1. Ba2VN3 (barium vanadium nitride) in Cmce, No. 64, Si substitutional on N (Si_{N}), site 8f at 0 0.1 0.37, in the growth that favours it most: r2SCAN with HSE06 band edges formation energy at the VBM for charge state -1 4.44 eV
2. inverse spinel MgGa2O4 in Imma, Ga vacancy, site 4a at 0 0 0, in the growth that favours it most: r2SCAN with HSE06 band edges formation energy at the VBM for charge state +3 4.81 eV, formation energy at the VBM for charge state -2 9.27 eV, formation energy at the VBM for charge state -3 12.28 eV
3. ErH2K3O10Si3 in Pnma, No. 62, vacant H site (VH), in the growth that favours it most: r2SCAN with HSE06 band edges formation energy at the VBM for charge state 0 1.71 eV, formation energy at the VBM for charge state -1 3.65 eV
4. ThNBr in P4/nmm, interstitial Br, in the growth that favours it most: r2SCAN+rVV10 with HSE06 band edges formation energy at the VBM for charge state +1 4.48 eV, formation energy at the VBM for charge state 0 5.01 eV, formation energy at the VBM for charge state -1 5.69 eV
5. CaBi2Ta2O9 (calcium bismuth tantalum oxide) in Cmc21, No. 36, Bi antisite on the Ta site (BiTa), in the growth that favours it most: r2SCAN with HSE06 band edges formation energy at the VBM for charge state 0 0.97 eV, formation energy at the VBM for charge state -1 3.32 eV, formation energy at the VBM for charge state -2 5.40 eV
6. full-Heusler Fe2SiTi, vacant Fe site (VFe), in the growth that favours it most: r2SCAN with HSE06 band edges (remark: further charges may be stable) formation energy at the VBM for charge state -2 2.16 eV
7. AgBaFS in P4/nmm, No. 129, F interstitial (F_{i}), in the growth that favours it most: r2SCAN with HSE06 band edges (remark: further charges may be stable) formation energy at the VBM for charge state +1 2.47 eV, formation energy at the VBM for charge state 0 1.52 eV, formation energy at the VBM for charge state -1 2.32 eV
8. KSb (potassium antimonide) in P21/c, No. 14, Sn substitutional on Sb (SnSb), site 4e at 0.32 0.17 0.62, in the growth that favours it most: r2SCAN+rVV10 with HSE06 band edges formation energy at the VBM for charge state +1 0.53 eV, formation energy at the VBM for charge state 0 0.53 eV, formation energy at the VBM for charge state -1 1.27 eV
9. Cd2O17P6 in P21/c, No. 14, S substitutional on O (SO), site 4e at 0.45 0.64 0.58, in the growth that favours it most: r2SCAN with HSE06 band edges (remark: By its imaginary polar vibration the perfect crystal would distort at 0 K, and these numbers are for the undistorted form) formation energy at the VBM for charge state +2 -2.32 eV, formation energy at the VBM for charge state +1 -1.09 eV, formation energy at the VBM for charge state 0 0.21 eV
10. cubic ZnIn2S4 in Fd-3m, S on Zn's site, in the growth that favours it most: r2SCAN with HSE06 band edges (remark: further charges may be stable) formation energy at the VBM for charge state +2 0.11 eV, formation energy at the VBM for charge state +1 0.78 eV, formation energy at the VBM for charge state 0 1.65 eV, formation energy at the VBM for charge state -1 3.23 eV, formation energy at the VBM for charge state -2 5.18 eV
11. BaYAgSe3 (barium yttrium silver selenide) in Cmcm, No. 63, N substitutional on Se (NSe), site 4c at 0 0.08 0.25, in the growth that favours it most: r2SCAN+rVV10 with HSE06 band edges formation energy at the VBM for charge state +1 4.13 eV, formation energy at the VBM for charge state 0 3.86 eV, formation energy at the VBM for charge state -1 3.89 eV
12. Mg2S2SeZn in Cmc21, No. 36, N substitutional on Se (NSe), in the growth that favours it most: r2SCAN with HSE06 band edges (remark: further charges may be stable) formation energy at the VBM for charge state +3 2.44 eV, formation energy at the VBM for charge state +2 2.42 eV, formation energy at the VBM for charge state +1 2.67 eV, formation energy at the VBM for charge state 0 2.90 eV, formation energy at the VBM for charge state -1 3.82 eV
13. MgO in Fm-3m, Na on Mg's site, in the growth that favours it most: r2SCAN with HSE06 band edges (remark: further charges may be stable) formation energy at the VBM for charge state 0 1.42 eV, formation energy at the VBM for charge state -1 2.59 eV
14. BiIn2GaS6 (bismuth indium gallium sulfide) in P21/m, No. 11, Mg substitutional on In (MgIn), site 2e at 0.24 0.25 0.78, in the growth that favours it most: r2SCAN+rVV10 with HSE06 band edges (remark: further charges may be stable) formation energy at the VBM for charge state 0 1.18 eV, formation energy at the VBM for charge state -1 1.56 eV
15. Zn2SnSiN4 in Pmn21, Al on Sn's site, in equilibrium with the phases into which the crystal would decompose: r2SCAN with HSE06 band edges (remark: further charges may be stable) formation energy at the VBM for charge state -1 2.13 eV
16. half-Heusler NbRuSb, O substitutional on Sb (OSb), in the growth that favours it most: r2SCAN with HSE06 band edges formation energy at the VBM for charge state -1 6.30 eV, formation energy at the VBM for charge state -2 7.50 eV